First-principles data

Calculations on ordered Ge0.125Si0.875 (P-43m) with r²SCAN yield a volume of the unit cell of 163.5 Å³, a number of atoms in the cell of 8 and a volume per atom of 20.44 Å³.
With r²SCAN, we obtain for CaHfAs2 (R-3m) a volume of the unit cell (hexagonal axes, Z = 3) of 273.0 Å³.
Calculations on RbVMoCl6 (P-6c2) with r²SCAN+U+rVV10 yield a volume of the unit cell (Z = 2) of 516.8 Å³.
With SevenNet-0 (machine-learned potential), we obtain for Ti2Cr2C3 (C2/m) a volume of the unit cell (14 atoms) of 149.8 Å³.
Calculations on NbNiSi (Imma) with r²SCAN yield a volume of the unit cell of 155.7 Å³ and a number of atoms in the cell of 12.
With r²SCAN, we obtain for CuSbSe (Pmn21) a volume of the unit cell of 128.2 Å³ and a number of formula units Z of 2.
With r²SCAN+D4, we obtain for Cu2Au2SiSe4 (I222) a volume of the unit cell of 398.5 Å³ and a number of atoms in the cell of 18.
Calculations on Ca2OCl2 (Cmmm) with DFT-LDA yield a volume of the unit cell of 191.3 Å³, a number of atoms in the cell of 10 and a volume per atom of 19.13 Å³.
With r²SCAN, we obtain for wurtzite-stannite copper cadmium germanium sulfide a volume of the unit cell of 316.6 Å³ and a number of formula units Z of 2.
Calculations on SrHf3O6 (R32) with GGA-PBEsol yield a volume of the unit cell (hexagonal axes, 30 atoms) of 381.9 Å³.
Calculations on NdCuSi (P-6m2) with r²SCAN yield a volume of the unit cell of 61.17 Å³ and a number of atoms in the cell of 3.
Calculations on CuNiAgIn (Pmm2) with SevenNet-0 (machine-learned potential) yield a volume of the unit cell (Z = 2) of 122.3 Å³.
Calculations on CsCl-type ScCu with r²SCANh yield a volume of the unit cell (Z = 1) of 34.06 Å³ and a volume per atom of 17.03 Å³.
Calculations on zinc germanium arsenide (ZnGeAs2) (Aem2) with PET-OMAD-S (machine-learned potential) yield a volume of the unit cell (Z = 8) of 720.3 Å³ and a volume per atom of 22.51 Å³.
Calculations on LiNbO2S (Cc) with SevenNet-0 (machine-learned potential) yield a volume of the unit cell of 280.2 Å³ and a number of formula units Z of 4.
Calculations on bismuth telluride (Bi2Te3) (R-3m) with PBE+D3 yield a volume of the unit cell (hexagonal axes, 15 atoms) of 523.3 Å³ and a volume per atom of 34.89 Å³.